DFT results

Mg2VWO6 (No. 1) | derived from displacements and Berry phases for the dielectric response (r2SCAN+U+rVV10) | lowest IR-active phonon frequency 200 1/cm